According to PBEsol, TaNbN (tantalum niobium nitride) [Cm] has a conventional cell volume (18 atoms) of 236.6 Å³.